compound, symmetry, case, theory, remark, Seebeck coefficient at 600 K and a carrier concentration of 1e+18 cm⁻³ [uV/K], Seebeck coefficient at 600 K and a carrier concentration of 1e+19 cm⁻³ [uV/K], Seebeck coefficient at 600 K and a carrier concentration of 1e+20 cm⁻³ [uV/K], Seebeck coefficient at 600 K and a carrier concentration of 1e+21 cm⁻³ [uV/K]
Ba2CuO2F, R-3m, holes, r2SCAN with spin–orbit coupling, "The holes are so heavy that they may hop rather than move in bands, which the calculation assumes", 882, 684, 485, 285
Sr3GaN3, P63/m, holes, HSE06 with spin–orbit coupling, -, 762, 563, 366, 173
SrNb4O11, P6322, electrons, r2SCAN with spin–orbit coupling, -, -783, -584, -387, -196
SrLa2O4, No. 227, mobile electrons, HSE06 with spin–orbit coupling, -, -522, -330, -175, -79